Mg(N3)2·6H2O (space group Fmmm)
functional: r²SCAN+rVV10
cell volume (Z = 4): 928.0 Å³

C₅Si₂TiV₂ (space group #156)
functional: mBEEF
unit cell volume (10 atoms): 112.9 Å³

CaCu₂NaS₄Y (space group #111)
functional: r²SCAN
conventional cell volume: 212.4 Å³
number of atoms in the cell: 9

Pb₂RaSr₃ (space group #26)
functional: r²SCAN
volume of the conventional unit cell (12 atoms): 503.5 Å³

Ba4CoRe2O12 (space group R-3m)
functional: r²SCAN
unit-cell volume (hexagonal axes, Z = 3): 782.6 Å³

Be3SeS2 (space group Cmc21)
functional: HSE
volume of the unit cell: 364.3 Å³
number of atoms in the cell: 24

FH₆NSi (space group #160)
functional: PET-OMat-S+D3(BJ) (machine-learned potential)
cell volume (hexagonal axes, 27 atoms): 268.3 Å³

BaCuO6I (space group P-31m)
functional: SevenNet-l3i5 (machine-learned potential)
unit cell volume: 287.3 Å³
number of atoms in the cell: 18
volume per atom: 15.96 Å³

CdCoO2 (space group P4/mmm)
functional: PET-OMat-S (machine-learned potential)
remark: not the ground state
volume of the unit cell (Z = 1): 48.11 Å³

Na2CuSiS2Se2 (space group Fmm2)
functional: PET-OMAD-S (machine-learned potential)
volume of the unit cell: 742.3 Å³
number of atoms in the cell: 32

HgSSeZn (space group #156)
functional: vdW-DF2
unit-cell volume: 110.8 Å³
number of formula units Z: 1
volume per atom: 27.70 Å³

C₂LiO₂ (space group #12)
functional: GGA-PBEsol
cell volume V (20 atoms): 220.9 Å³

CaO₅SrW (space group #1)
functional: r²SCAN
volume of the unit cell (Z = 1): 129.7 Å³

In₃N₆ScY₂ (space group #5)
functional: PET-MAD-S 1.6 (machine-learned potential)
unit cell volume: 313.1 Å³
number of formula units Z: 2
volume per atom: 13.05 Å³

AgSnU (space group #194)
functional: SCAN+rVV10
unit cell volume: 128.6 Å³
number of formula units Z: 2

Br₇FPu₃ (space group #8)
functional: r²SCAN+rVV10
unit-cell volume (Z = 2): 754.2 Å³